According to PET-OMAD-S (machine-learned potential), Cs$_{4}$Au$_{2}$Cu$_{2}$TeSe$_{2}$S [P1] has a unit cell volume of 448.0 Å³ and a number of formula units Z of 1.
At the r²SCAN level, Ba$_{2}$SrV$_{3}$O$_{9}$ [P-3m1] shows a unit cell volume of 178.6 Å³ and a number of atoms in the cell of 15.